First-principles data

* Co1 H5 Li4 [I4/m, no. 87]: DFT (r2SCAN) volume of the conventional unit cell 148.2 Å³, number of atoms in the cell 20
* N2 O3 Ti3 [Cmcm, no. 63]: hybrid DFT (HSE06) unit-cell volume 362.2 Å³, number of formula units Z 4
* CsN$_{3}$ (cesium azide) [R$\bar{3}$m, no. 166]: DFT-PBEsol volume of the conventional unit cell (hexagonal axes) 322.3 Å³, number of formula units Z 3
* ordered MgS$_{0.125}$Se$_{0.875}$ [P3m1, no. 156]: DFT (r2SCAN) unit cell volume 411.4 Å³, number of atoms in the cell 16, volume per atom 25.71 Å³
* Mo1 Pt4 V1 [Pmmm, no. 47]: MACE-MPA-0 (machine-learned potential) unit cell volume (Z = 1) 90.39 Å³, volume per atom 15.06 Å³
* SrPd3Bi2 [C2/m]: DFT (r2SCAN) volume of the conventional unit cell 547.4 Å³, number of formula units Z 4
* Ag1 Al6 Au1 La2 [P4mm, no. 99]: vdW-DF-cx volume of the unit cell 208.8 Å³, number of formula units Z 1, volume per atom 20.88 Å³
* GeSi6C7 [Imm2]: hybrid DFT (HSE06) cell volume V (28 atoms) 293.4 Å³
* ordered Hf$_{0.5}$Zr$_{0.5}$NCl [R3m, no. 160]: SevenNet-l3i5+D3(BJ) (machine-learned potential) unit cell volume (hexagonal axes) 307.7 Å³, number of atoms in the cell 18, volume per atom 17.09 Å³
* MoRuSe2Te2 [P2/m]: DFT (LDA) volume of the unit cell (6 atoms) 127.5 Å³
* Cs1 Pt3 Sc1 [P$\bar{3}$m1, no. 164]: r2SCAN+rVV10 unit-cell volume 312.8 Å³, number of formula units Z 2, volume per atom 31.28 Å³
* Au2AgSn [R3m]: HSE12+SOC unit cell volume (hexagonal axes, 12 atoms) 254.6 Å³